First-principles data

formula  space group  functional  result
Pd2Pb  P63/mmc, No. 194  GGA-PBEsol  D(E) averaged from about 0.2 eV below to about 0.2 eV above EF 0.485 states/eV per atom
Ca2RuIrO6  C2/m, No. 12  r²SCAN  magnetic moment per atom 0.00 μ_B/atom
Mg2Ta8V3Be36C30  P4/mmm, No. 123  r²SCAN  maximum magnetic moment on an individual atom 0.91 Bohr magnetons; saturation magnetic polarisation Js 0.00 T; abs((N_↑ − N_↓)/(N_↑ + N_↓)) at EF 0.00 %
Cs2Pr2ZrSe6  C2/m, No. 12  r²SCAN+rVV10  average volume of cesium atoms by Bader partitioning 38.7 Å^3; average volume of praseodymium atoms by Bader partitioning 20.7 Å^3; average volume of zirconium atoms by Bader partitioning 13.8 Å^3; average volume of selenium atoms by Bader partitioning 38.8 Å^3